r2SCAN run on LaCr₇O₁₂ in Im-3, cubic (remark: the magnetic order is undecided) finished: magnetic moment per formula unit = 15.0 μB
r2SCAN run on tetragonal gadolinium dicarbide finished: magnetic moment per formula unit = 0.00 μB
PBE+U run on Gd₃Ni₂Ga₅Ge₄ in Immm, orthorhombic (remark: another spin order may be lower) finished: magnetic moment per formula unit = 21.45 μB
HSE06+D3 run on AgPtPS₂ in Cmc2₁, orthorhombic finished: magnetic moment per formula unit = 0.00 μB
r2SCAN+rVV10 run on CsPu2Cl8 in P4/mmm finished: magnetic moment per formula unit = 9.00 μB
r2SCAN run on Os₂FeO₆ in P2₁/c, monoclinic finished: magnetic moment per formula unit = 0.00 μB
r2SCAN run on indium orthovanadate-I finished: magnetic moment per formula unit = 0.00 μB
r2SCAN run on TiPt₅Hg₂ in P4/mmm, tetragonal finished: magnetic moment per formula unit = 0.00 μB
r2SCAN run on Li₂PdCuH₆ in Fm-3m, cubic finished: magnetic moment per formula unit = 0.00 μB
r2SCAN run on TaWNb₂Co₆Al₆ in I4mm, tetragonal (remark: another spin order may be lower) finished: magnetic moment per formula unit = 6.04 μB
r2SCAN+rVV10 run on (H₃O)₂LiAl₃F₁₂ in R-3m, rhombohedral finished: magnetic moment per formula unit = 0.00 μB
HSE03 run on FePb₄ in P4/mcc, tetragonal (remark: another spin order may be lower) finished: magnetic moment per formula unit = 2.76 μB